DFT results

Task: estimate the r2SCAN+SOC result for ZrPb (space group Cmcm).
Answer: unit-cell volume (Z = 4) 197.6 Å³

Q: What does HSE06+D3 give for CdPo (space group F-43m, no. 216)?
A: The unit-cell volume (8 atoms) is 290.8 Å³.